First-principles data

AgTeO4 (space group P-1) was studied in r2SCAN shifted to the HSE06 gap, where its refractive index at 589 nm (at 26° from a) equals 3.55, its refractive index at 589 nm (at 41° from b) equals 2.98 and its refractive index at 589 nm (at 26° from c) equals 4.94.

Within r2SCAN shifted to the HSE06 gap, Cu3(CO3)2(OH)2 (space group P2_1/c, no. 14) is found to have a refractive index at 589 nm (along b) of 1.78, a refractive index at 589 nm (along a) of 1.80 and a refractive index at 589 nm (perpendicular to the ab plane) of 1.87. Experimentally, Cu3(CO3)2(OH)2 (P21/c) has a refractive index of 1.758 (azurite, at 589 nm).

Within r2SCAN+U shifted to the HSE06 gap, RbMnW2O8 (space group C2/m, no. 12) is found to have a refractive index at 589 nm (at 32° from a) of 1.80, a refractive index at 589 nm (at 8° from b) of 1.84 and a refractive index at 589 nm (at 36° from c) of 1.85.

Within r2SCAN+rVV10 shifted to the HSE06 gap, C14H18O4 (space group P2_1, no. 4) is found to have a refractive index at 589 nm (along b) of 1.65, a refractive index at 589 nm (at 46° from c) of 1.66 and a refractive index at 589 nm (at 35° from a) of 1.77.

Within r2SCAN+rVV10 shifted to the HSE06 gap, K2Cr2USe6 (space group C2/m, no. 12) is found to have a refractive index at 589 nm (nearly perpendicular to the ab plane) of 2.34, a refractive index at 589 nm (at 3° from a) of 2.75 and a refractive index at 589 nm (along b) of 2.99.

Within r2SCAN+rVV10 shifted to the HSE06 gap, C9H11CuNO3 (space group P-1, no. 2) is found to have a refractive index at 589 nm (at 10° from a) of 1.57, a refractive index at 589 nm (at 19° from c) of 1.75 and a refractive index at 589 nm (at 31° from b) of 1.80.

Within r2SCAN+U shifted to the HSE06 gap, Sr2NiPaO6 (space group C2/m, no. 12) is found to have a refractive index at 589 nm (perpendicular to the bc plane) of 2.14, a refractive index at 589 nm (along b) of 2.63 and a refractive index at 589 nm (along c) of 2.68.

Sr5Nb4O15 (space group P-3m1, no. 164) was studied in r2SCAN shifted to the HSE06 gap, where its refractive index at 589 nm (across c) equals 2.19 and its refractive index at 589 nm (along c) equals 2.09.

Li2SiTe3 (space group Cmc2_1, no. 36) was studied in r2SCAN+rVV10 shifted to the HSE06 gap, where its refractive index at 589 nm (along a) equals 2.78, its refractive index at 589 nm (along b) equals 2.65 and its refractive index at 589 nm (along c) equals 2.94.

Within r2SCAN shifted to the HSE06 gap, RaBe2Si2O7 (space group Pmn2_1, no. 31) is found to have a refractive index at 589 nm (along a) of 1.69, a refractive index at 589 nm (along b) of 1.70 and a refractive index at 589 nm (along c) of 1.70.

Al3CrO6 (space group R3) was studied in r2SCAN+U shifted to the HSE06 gap, where its refractive index at 589 nm (across c) equals 1.86 and its refractive index at 589 nm (along c) equals 1.84.

LaY3Te6 (space group P2_1/m, no. 11) was studied in r2SCAN+rVV10 shifted to the HSE06 gap, where its refractive index at 589 nm (along b) equals 3.44, its refractive index at 589 nm (nearly perpendicular to the ab plane) equals 3.47 and its refractive index at 589 nm (at 8° from a) equals 3.50.

Within r2SCAN+rVV10 shifted to the HSE06 gap, Ag2Ga2Te3S (space group C2) is found to have a refractive index at 589 nm (nearly perpendicular to the bc plane) of 3.35, a refractive index at 589 nm (at 7° from c) of 3.41 and a refractive index at 589 nm (along b) of 3.42.

NaCaBeF5 (space group C2/c, no. 15) was studied in r2SCAN shifted to the HSE06 gap, where its refractive index at 589 nm (along a) equals 1.35, its refractive index at 589 nm (along b) equals 1.36 and its refractive index at 589 nm (perpendicular to the ab plane) equals 1.37.

Within r2SCAN shifted to the HSE06 gap + SOC, Fr4US5 (space group I4, no. 79) is found to have a refractive index at 589 nm (across c) of 2.44 and a refractive index at 589 nm (along c) of 2.22.

C14H15N3O (space group P2_1, no. 4) was studied in r2SCAN+rVV10 shifted to the HSE06 gap, where its refractive index at 589 nm (at 23° from a) equals 1.69, its refractive index at 589 nm (along b) equals 1.75 and its refractive index at 589 nm (at 40° from c) equals 1.86.